Computed values

Compound	Space group	Method	Result
monoclinic C₇H₁₀F₆O₃	P2₁	r2SCAN+rVV10 shifted to the HSE06 gap	direct absorption edge (α = 1 μm⁻¹) 8.40 eV; computed absorption onset energy minus bandgap 0.49 eV; direct absorption edge (α = 10 μm⁻¹) 9.86 eV; optical absorption coefficient for vertical transitions at a wavelength of 589 nm 0.00 per μm; theoretical maximum power conversion efficiency of a 0.5 μm thick solar cell from direct absorption 0.0 %
triclinic KSb₂Cl₇	P-1	r2SCAN+rVV10 shifted to the HSE06 gap	direct absorption edge (α = 1 μm⁻¹) 4.38 eV; computed absorption onset energy minus bandgap 0.10 eV; direct absorption edge (α = 10 μm⁻¹) 4.55 eV; optical absorption coefficient for vertical transitions at a wavelength of 589 nm 0.00 per μm; theoretical maximum power conversion efficiency of a 0.5 μm thick solar cell from direct absorption 0.0 %
C5H11Cl2NO2PtS	P1	r2SCAN+rVV10 shifted to the HSE06 gap	direct absorption edge (α = 1 μm⁻¹) 4.53 eV; computed absorption onset energy minus bandgap 0.05 eV; optical absorption coefficient for vertical transitions at a wavelength of 589 nm 0.00 per μm; theoretical maximum power conversion efficiency of a 0.5 μm thick solar cell from direct absorption 0.0 %
orthorhombic Li₂TlCuCl₄	Cmcm	r2SCAN shifted to the HSE06 gap	direct absorption edge (α = 1 μm⁻¹) 3.63 eV; computed absorption onset energy minus bandgap 0.64 eV; direct absorption edge (α = 10 μm⁻¹) 4.20 eV; optical absorption coefficient for vertical transitions at a wavelength of 589 nm 0.00 per μm; theoretical maximum power conversion efficiency of a 0.5 μm thick solar cell from direct absorption 0.6 %
monoclinic Sn(NH₂)₂F₂	C2/m	r2SCAN+rVV10 shifted to the HSE06 gap	direct absorption edge (α = 1 μm⁻¹) 5.99 eV; computed absorption onset energy minus bandgap 1.26 eV; direct absorption edge (α = 10 μm⁻¹) 6.78 eV; optical absorption coefficient for vertical transitions at a wavelength of 589 nm 0.00 per μm; theoretical maximum power conversion efficiency of a 0.5 μm thick solar cell from direct absorption 0.0 %
AlPO₄-31	R-3	r2SCAN shifted to the HSE06 gap	direct absorption edge (α = 1 μm⁻¹) 9.00 eV; computed absorption onset energy minus bandgap 1.44 eV; direct absorption edge (α = 10 μm⁻¹) 9.56 eV; optical absorption coefficient for vertical transitions at a wavelength of 589 nm 0.00 per μm; theoretical maximum power conversion efficiency of a 0.5 μm thick solar cell from direct absorption 0.0 %